GeSiC₂ [#160], under biaxial strain of +3% in the (0001) plane
functional: PET-OMAD-S+D3(BJ) (machine-learned potential)
strain energy per atom: 30.61 meV/atom
⟨σ∥⟩ (tension positive): 13.20 GPa

2H graphite (C), under biaxial strain of +2.4% in the (0001) plane
functional: r2SCAN+rVV10
strain energy per atom: 36.73 meV/atom
⟨σ∥⟩ (tension positive): 27.75 GPa

GaBAs₂ [#115], uniaxial strain ε = -1.2% along [110]
functional: GGA-PBE
strain energy per atom: 0.974 meV/atom
uniaxial stress σ (positive in tension): -1.387 GPa

SiGe [#164], uniaxial strain ε = +1.2% along [0001]
functional: r²SCAN
strain energy per atom: 1.801 meV/atom
uniaxial stress σ (positive in tension): 2.296 GPa

InP, under biaxial strain of +1.5% in the (111) plane
functional: Vashishta (force field)
strain energy per atom: 4.531 meV/atom
⟨σ∥⟩ (tension positive): 1.876 GPa

In [#139], uniaxial strain ε = +3% along [100]
functional: AM05
remark: doubtful
strain energy per atom: -0.722 meV/atom

Al₂Ga₂CdMgO₈ [#44], uniaxial strain ε = -1% along [100]
functional: CHGNet 0.3.0 (machine-learned potential)
strain energy per atom: 0.454 meV/atom
uniaxial stress σ (positive in tension): -1.397 GPa

hexagonal La2O3 [P-3m1], -0.5% uniaxial strain along [11-20]
functional: PET-MAD-S 1.6 (machine-learned potential)
strain energy per atom: 0.092 meV/atom
uniaxial stress σ (positive in tension): -0.325 GPa

Si₂GeSn [#8], shear strain of +5.4% between the [010] and [100] directions
functional: GFN1-xTB (tight binding)
remark: doubtful: the cells may differ in a second way, such as a distortion that only some of them made, so their differences needn't come from the stated change
strain energy per atom: 4.561 meV/atom
τ: 1.237 GPa

low quartz (SiO₂), under biaxial strain of -1.2% in the (0001) plane
functional: GGA-PBEsol
strain energy per atom: 1.329 meV/atom
⟨σ∥⟩ (tension positive): -0.987 GPa

AlInPAs [#156], under biaxial strain of +1.5% in the (0001) plane
functional: PBE+D3(BJ)
strain energy per atom: 4.938 meV/atom
⟨σ∥⟩ (tension positive): 2.119 GPa

Mg₃NF₃ [#221], under biaxial strain of -1.2% in the (111) plane
functional: LDA
strain energy per atom: 2.762 meV/atom
⟨σ∥⟩ (tension positive): -3.490 GPa

GaSb, (001) plane strained biaxially by +2%, remaining dimensions unchanged
functional: PET-MAD-S 1.6 (machine-learned potential)
strain energy per atom: 7.601 meV/atom
⟨σ∥⟩ (tension positive): 2.001 GPa

AlGa₆As₇ [#160], uniaxial strain ε = +3% along [11̄00]
functional: PET-OMAD-S (machine-learned potential)
strain energy per atom: 6.218 meV/atom
uniaxial stress σ (positive in tension): 2.906 GPa

CuAu-ordered AlGaAs₂, (110) plane strained biaxially by +2.4%, remaining dimensions unchanged
functional: rev-vdW-DF2
strain energy per atom: 11.66 meV/atom
⟨σ∥⟩ (tension positive): 3.249 GPa

GaAs, under biaxial strain of -1.5% in the (111) plane
functional: GFN1-xTB (tight binding)
strain energy per atom: 3.915 meV/atom
⟨σ∥⟩ (tension positive): -1.801 GPa

NbTaTi₂Si₂Ge₂ [#25], under biaxial strain of +1% in the (010) plane
functional: GGA-PBEsol
remark: doubtful: it includes the strain energy of another functional's geometry
strain energy per atom: 6.136 meV/atom

D022 Al₃Ti, uniaxial strain ε = +0.8% along [001]
functional: EAM (force field)
remark: doubtful: it relaxed to a cell whose proportions differ from the given one's by over 8%
strain energy per atom: 0.269 meV/atom
uniaxial stress σ (positive in tension): 0.650 GPa

6H-SiC [P63mc], +1.6% uniaxial strain along [0001], other dimensions held
functional: MEAM (force field)
strain energy per atom: 4.134 meV/atom
uniaxial stress σ (positive in tension): 7.881 GPa

HfSiC₂ [#156], -2.4% uniaxial deformation along [11̄00], cell otherwise fixed
functional: GGA-PBEsol
strain energy per atom: 7.279 meV/atom
uniaxial stress σ (positive in tension): -7.158 GPa

gray antimony (Sb), (0001) plane strained biaxially by +2%, remaining dimensions unchanged
functional: GGA-PBEsol
strain energy per atom: 9.134 meV/atom
⟨σ∥⟩ (tension positive): 2.369 GPa

ZnHgBa₂O₄ [#3], under biaxial strain of +4.5% in the (100) plane
functional: GGA-PBE
remark: doubtful
strain energy per atom: 22.06 meV/atom

10H-ZnS [P63mc], +3% biaxial strain in the (10-10) plane, other dimensions held
functional: SevenNet-0 (machine-learned potential)
strain energy per atom: 17.62 meV/atom
⟨σ∥⟩ (tension positive): 4.368 GPa

NiCoHfSi₂ [#119], under biaxial strain of +1.5% in the (100) plane
functional: PET-OMat-S (machine-learned potential)
strain energy per atom: 4.816 meV/atom
⟨σ∥⟩ (tension positive): 3.784 GPa